Computed values

Calculations on AgHg2InSe3S (Cm) with mBEEF yield an AgHg$_{2}$InS$_{4}$–AgHg$_{2}$InSe$_{4}$ mixing energy (I$\bar{4}$2m endmembers as reference) of 2.393 meV per atom.